Simulation summary

With HSE06 with spin–orbit coupling, we obtain for free carriers (electrons) in Sr4Sn4O11 (space group P1) an absolute Seebeck coefficient S(T = 900 K) at doping level N = 1e+18 cm⁻³ of -707 μV/K, an absolute Seebeck coefficient S(T = 900 K) at doping level N = 1e+19 cm⁻³ of -509 μV/K, an absolute Seebeck coefficient S(T = 900 K) at doping level N = 1e+20 cm⁻³ of -314 μV/K and an absolute Seebeck coefficient S(T = 900 K) at doping level N = 1e+21 cm⁻³ of -132 μV/K.
With HSE06 with spin–orbit coupling, we obtain for p-type carriers in BaZnSi (space group P63/mmc) an absolute Seebeck coefficient S(T = 900 K) at doping level N = 1e+19 cm⁻³ of 0 μV/K and an absolute Seebeck coefficient S(T = 900 K) at doping level N = 1e+21 cm⁻³ of 24 μV/K.
Calculations on free carriers (electrons) in YTa3O9 (space group P21/m) with r2SCAN with spin–orbit coupling yield an absolute Seebeck coefficient S(T = 900 K) at doping level N = 1e+18 cm⁻³ of -734 μV/K, an absolute Seebeck coefficient S(T = 900 K) at doping level N = 1e+19 cm⁻³ of -536 μV/K, an absolute Seebeck coefficient S(T = 900 K) at doping level N = 1e+20 cm⁻³ of -339 μV/K and an absolute Seebeck coefficient S(T = 900 K) at doping level N = 1e+21 cm⁻³ of -153 μV/K.
With HSE06 with spin–orbit coupling, we obtain for p-type carriers in La3PdGa5O14 (space group P321) (remark: The holes are so heavy that they may hop rather than move in bands, which the calculation assumes) an absolute Seebeck coefficient S(T = 900 K) at doping level N = 1e+18 cm⁻³ of 829 μV/K, an absolute Seebeck coefficient S(T = 900 K) at doping level N = 1e+19 cm⁻³ of 630 μV/K, an absolute Seebeck coefficient S(T = 900 K) at doping level N = 1e+20 cm⁻³ of 432 μV/K and an absolute Seebeck coefficient S(T = 900 K) at doping level N = 1e+21 cm⁻³ of 234 μV/K.
With HSE06 with spin–orbit coupling, we obtain for holes in NbSbF10 (space group P-1) (remark: The holes are so heavy that they may hop rather than move in bands, which the calculation assumes) an absolute Seebeck coefficient S(T = 900 K) at doping level N = 1e+18 cm⁻³ of 889 μV/K, an absolute Seebeck coefficient S(T = 900 K) at doping level N = 1e+19 cm⁻³ of 691 μV/K, an absolute Seebeck coefficient S(T = 900 K) at doping level N = 1e+20 cm⁻³ of 492 μV/K and an absolute Seebeck coefficient S(T = 900 K) at doping level N = 1e+21 cm⁻³ of 296 μV/K.
Calculations on p-type carriers in Li3TbBi2 (space group P-3m1) with HSE06 yield an absolute Seebeck coefficient S(T = 900 K) at doping level N = 1e+18 cm⁻³ of -1 μV/K, an absolute Seebeck coefficient S(T = 900 K) at doping level N = 1e+19 cm⁻³ of 16 μV/K and an absolute Seebeck coefficient S(T = 900 K) at doping level N = 1e+20 cm⁻³ of 93 μV/K.
With HSE06 with spin–orbit coupling, we obtain for p-type carriers in orthorhombic LiMgN an absolute Seebeck coefficient S(T = 900 K) at doping level N = 1e+18 cm⁻³ of 845 μV/K, an absolute Seebeck coefficient S(T = 900 K) at doping level N = 1e+19 cm⁻³ of 647 μV/K, an absolute Seebeck coefficient S(T = 900 K) at doping level N = 1e+20 cm⁻³ of 449 μV/K and an absolute Seebeck coefficient S(T = 900 K) at doping level N = 1e+21 cm⁻³ of 256 μV/K.
With r2SCAN with spin–orbit coupling, we obtain for p-type carriers in RbCd(CO3)F (space group P-6c2) (remark: The holes are so heavy that they may hop rather than move in bands, which the calculation assumes) an absolute Seebeck coefficient S(T = 900 K) at doping level N = 1e+18 cm⁻³ of 889 μV/K, an absolute Seebeck coefficient S(T = 900 K) at doping level N = 1e+19 cm⁻³ of 691 μV/K, an absolute Seebeck coefficient S(T = 900 K) at doping level N = 1e+20 cm⁻³ of 492 μV/K and an absolute Seebeck coefficient S(T = 900 K) at doping level N = 1e+21 cm⁻³ of 291 μV/K.
With HSE06 with spin–orbit coupling, we obtain for electrons in LiTaO3 (space group Cmcm) an absolute Seebeck coefficient S(T = 900 K) at doping level N = 1e+18 cm⁻³ of -644 μV/K, an absolute Seebeck coefficient S(T = 900 K) at doping level N = 1e+19 cm⁻³ of -447 μV/K, an absolute Seebeck coefficient S(T = 900 K) at doping level N = 1e+20 cm⁻³ of -256 μV/K and an absolute Seebeck coefficient S(T = 900 K) at doping level N = 1e+21 cm⁻³ of -100 μV/K.
Calculations on p-type carriers in CaAs (space group P-62m) with r2SCAN with spin–orbit coupling (remark: The undoped crystal's own electrons and holes change the coefficient by 10 μV/K or more up to 10¹⁹ per cm³ at 300 K, up to 10²⁰ at 600 K and up to 10²⁰ at 900 K, and the second set's often at heavier doping and lower temperature too. Those values, of which some even have their sign reversed, hang on the gap, and on giving electrons and holes the same relaxation time. r2SCAN can close a real gap. HSE06 gives these bands a gap of 0.27 eV) yield an absolute Seebeck coefficient S(T = 900 K) at doping level N = 1e+18 cm⁻³ of -140 μV/K, an absolute Seebeck coefficient S(T = 900 K) at doping level N = 1e+19 cm⁻³ of -131 μV/K, an absolute Seebeck coefficient S(T = 900 K) at doping level N = 1e+20 cm⁻³ of -11 μV/K and an absolute Seebeck coefficient S(T = 900 K) at doping level N = 1e+21 cm⁻³ of 79 μV/K.
Calculations on free carriers (electrons) in P2TeSe6 (space group R3) with r2SCAN with spin–orbit coupling (remark: The undoped crystal's own electrons and holes change the coefficient by 10 μV/K or more up to 10¹⁸ per cm³ at 900 K, and the second set's often at heavier doping and lower temperature too. Those values hang on the gap, and on giving electrons and holes the same relaxation time. r2SCAN usually makes a gap too narrow. HSE06 gives these bands a gap of 1.58 eV) yield an absolute Seebeck coefficient S(T = 900 K) at doping level N = 1e+18 cm⁻³ of -624 μV/K, an absolute Seebeck coefficient S(T = 900 K) at doping level N = 1e+19 cm⁻³ of -546 μV/K, an absolute Seebeck coefficient S(T = 900 K) at doping level N = 1e+20 cm⁻³ of -350 μV/K and an absolute Seebeck coefficient S(T = 900 K) at doping level N = 1e+21 cm⁻³ of -160 μV/K.
Calculations on p-type carriers in K2C2O4·H2O (space group C2/c) with HSE06 with spin–orbit coupling (remark: The holes are so heavy that they may hop rather than move in bands, which the calculation assumes) yield an absolute Seebeck coefficient S(T = 900 K) at doping level N = 1e+18 cm⁻³ of 867 μV/K, an absolute Seebeck coefficient S(T = 900 K) at doping level N = 1e+19 cm⁻³ of 669 μV/K, an absolute Seebeck coefficient S(T = 900 K) at doping level N = 1e+20 cm⁻³ of 470 μV/K and an absolute Seebeck coefficient S(T = 900 K) at doping level N = 1e+21 cm⁻³ of 272 μV/K.
Calculations on electrons in Ba2PdF6 (space group Cmce) with HSE06 with spin–orbit coupling (remark: The electrons are so heavy that they may hop rather than move in bands, which the calculation assumes) yield an absolute Seebeck coefficient S(T = 900 K) at doping level N = 1e+18 cm⁻³ of -810 μV/K, an absolute Seebeck coefficient S(T = 900 K) at doping level N = 1e+19 cm⁻³ of -611 μV/K, an absolute Seebeck coefficient S(T = 900 K) at doping level N = 1e+20 cm⁻³ of -412 μV/K and an absolute Seebeck coefficient S(T = 900 K) at doping level N = 1e+21 cm⁻³ of -208 μV/K.
Calculations on free carriers (electrons) in AgAsSe3F6 (space group C2/m) with r2SCAN with spin–orbit coupling yield an absolute Seebeck coefficient S(T = 900 K) at doping level N = 1e+18 cm⁻³ of -724 μV/K, an absolute Seebeck coefficient S(T = 900 K) at doping level N = 1e+19 cm⁻³ of -526 μV/K, an absolute Seebeck coefficient S(T = 900 K) at doping level N = 1e+20 cm⁻³ of -329 μV/K and an absolute Seebeck coefficient S(T = 900 K) at doping level N = 1e+21 cm⁻³ of -142 μV/K.
Calculations on free carriers (electrons) in Na2CrO4 (space group Cmcm) with r2SCAN with spin–orbit coupling yield an absolute Seebeck coefficient S(T = 900 K) at doping level N = 1e+18 cm⁻³ of -848 μV/K, an absolute Seebeck coefficient S(T = 900 K) at doping level N = 1e+19 cm⁻³ of -649 μV/K, an absolute Seebeck coefficient S(T = 900 K) at doping level N = 1e+20 cm⁻³ of -451 μV/K and an absolute Seebeck coefficient S(T = 900 K) at doping level N = 1e+21 cm⁻³ of -254 μV/K.
Calculations on free carriers (electrons) in LiHoGe (space group P-62m) with HSE06 yield an absolute Seebeck coefficient S(T = 900 K) at doping level N = 1e+18 cm⁻³ of -26 μV/K, an absolute Seebeck coefficient S(T = 900 K) at doping level N = 1e+19 cm⁻³ of -29 μV/K, an absolute Seebeck coefficient S(T = 900 K) at doping level N = 1e+20 cm⁻³ of -51 μV/K and an absolute Seebeck coefficient S(T = 900 K) at doping level N = 1e+21 cm⁻³ of -37 μV/K.